Calculations on Na5Ni2O7 [C2/m] with r²SCAN+U (remark: the magnetic order is undecided) yield a magnetic moment of 0.07 μ_B/atom.

With PBEsol, we obtain for Ir4ZnB3 [Pmmm] a magnetic moment of 0.00 μ_B/atom.

As measured, TlCrS2 (phase not stated) has a saturation moment per atom of 0.497 μB (powder, 3 K). With r2SCAN, we obtain for TlCrS2 [R3m] (remark: the magnetic order is undecided) a magnetic moment of 0.75 μ_B/atom.

Calculations on Cu2SiSe4 [I-42m] with r2SCAN yield a magnetic moment of 0.00 μ_B/atom.

Calculations on RbBaH3 [P4/nmm] with r2SCAN yield a magnetic moment of 0.00 μ_B/atom.

Calculations on dipotassium ferrate [Pnma] with r2SCAN yield a magnetic moment of 0.00 μ_B/atom.

Calculations on Cs2MgBr4 [Pnma] with r2SCAN yield a magnetic moment of 0.00 μ_B/atom.

Calculations on SrCuSb [P63/mmc] with HSE06 yield a magnetic moment of 0.00 μ_B/atom.